Hf₄GePN₂(112̄0) surface (P6̄m2), thickness t = 8.2 Å
functional: LDA
electronic density of states near the Fermi level (within about 0.2 eV): 0.501 states/eV per atom

MgPdCuSi (F4̄3m)
functional: LDA
enthalpy of formation: -0.4 eV/atom

YCuS2 (Pnma)
functional: r²SCAN
bulk modulus K: 77 GPa

EuZnIO₆ (P312)
functional: r²SCAN
saturation magnetic polarisation J_s: 0.60 T